## Mg₁₂Zn₂In₃Ga [P6̄]
DFT (r2SCAN) results
conventional cell volume (18 atoms): 376.8 Å³

## BiRuO₃ [R3c]
DFT (r2SCAN) results
conventional cell volume (hexagonal axes, 30 atoms): 364.2 Å³
volume per atom: 12.14 Å³

## L12 Ag3Au [Pm-3m]
WC results
conventional cell volume (4 atoms): 67.10 Å³

## CuZn₃Te₃Br [R3m]
r2SCAN+rVV10 results
conventional cell volume (hexagonal axes): 651.4 Å³
number of formula units Z: 3
volume per atom: 27.14 Å³

## TiMo2Si5Ge [C2]
PET-OMat-S (machine-learned potential) results
conventional cell volume (Z = 2): 251.5 Å³
volume per atom: 13.97 Å³

## Sr₂Mg₂Au₂Si₃Ge [C2]
WC results
conventional cell volume: 411.9 Å³
number of formula units Z: 2

## RbAlO₂ [Fd3̄m]
DFT (r2SCAN) results
conventional cell volume (32 atoms): 516.8 Å³
volume per atom: 16.15 Å³

## TiFeNiAl [F4̄3m]
DFT (PBEsol) results
conventional cell volume: 193.6 Å³
number of formula units Z: 4

## TaCrC [P3m1]
AM05 results
conventional cell volume: 34.71 Å³
number of atoms in the cell: 3
volume per atom: 11.57 Å³

## CIN [Pmmn]
PBEsol+D3(BJ)-ATM results
conventional cell volume (Z = 2): 146.3 Å³
volume per atom: 24.38 Å³

## Nb₃Sb [Pm3̄n]
SevenNet-0 (machine-learned potential) results
conventional cell volume (8 atoms): 149.9 Å³

## TaNbMoP3 [Amm2]
SevenNet-0 (machine-learned potential) results
conventional cell volume (Z = 4): 370.9 Å³

## Ba₃Mg₆Pt₂Cu₄ [I4/mmm]
DFT (r2SCAN) results
conventional cell volume: 696.9 Å³
number of formula units Z: 2
volume per atom: 23.23 Å³

## inverse perovskite Sr₃SnO
MACE-MPA-0+D3(BJ) (machine-learned potential) results
conventional cell volume: 132.6 Å³
number of formula units Z: 1

## Mg₂La₂Pd [I4/mmm]
hybrid DFT (HSE06) results
conventional cell volume: 275.1 Å³
number of atoms in the cell: 10

## TaSi [Cmmm]
DFT (LDA) results
conventional cell volume (4 atoms): 60.77 Å³

## BaSrHf₂S₆ [P6̄m2]
DFT (PBE) results
conventional cell volume: 250.7 Å³
number of formula units Z: 1

## Cs₂AuGaCl₆ [Fm3̄m]
DFT (PBE) results
conventional cell volume (40 atoms): 1128 Å³
volume per atom: 28.20 Å³

## Nb₆FeSb₂ [P6̄2m]
r2SCAN-L results
conventional cell volume (9 atoms): 164.0 Å³

## NpOS [P4/nmm]
DFT (r2SCAN) results
conventional cell volume: 98.16 Å³
number of formula units Z: 2

## Pt₃Cd₃Ge₂ [Pmm2]
DFT (PBEsol) results
conventional cell volume: 144.0 Å³
number of atoms in the cell: 8

## SrO [P63/mmc]
DFT (r2SCAN) results
conventional cell volume (4 atoms): 67.68 Å³
volume per atom: 16.92 Å³

## YAgCu₄O₈ [I4̄]
DFT (r2SCAN) results
conventional cell volume (28 atoms): 303.5 Å³

## α-Ti [P63/mmc]
DFT (r2SCAN) results
conventional cell volume: 34.60 Å³
number of atoms in the cell: 2
volume per atom: 17.30 Å³

## fcc Ir [Fm3̄m]
TPSS results
conventional cell volume: 57.35 Å³
number of atoms in the cell: 4

## Nb₂Mo₂SeS₅ [Pm]
DFT (PBE) results
conventional cell volume: 176.6 Å³
number of formula units Z: 1

## Zr₄GaAlC₂ [P6̄m2]
SevenNet-0 (machine-learned potential) results
conventional cell volume: 140.0 Å³
number of formula units Z: 1

## Li3AgCl4 [R3m]
PET-OMat-S (machine-learned potential) results
conventional cell volume (hexagonal axes, Z = 3): 540.3 Å³

## PbGe₂Te₃ [Immm]
DFT (r2SCAN) results
conventional cell volume (12 atoms): 353.3 Å³
volume per atom: 29.45 Å³

## MnPd₅As [P4/mmm]
PET-OMat-S (machine-learned potential) results
remark: not the ground state
conventional cell volume: 111.4 Å³
number of atoms in the cell: 7

## ErFeO3 [Pnma]
B3LYP results
conventional cell volume: 226.6 Å³
number of formula units Z: 4

## Li2Ti3O6 [Fddd]
DFT (r2SCAN) results
conventional cell volume: 830.7 Å³
number of formula units Z: 8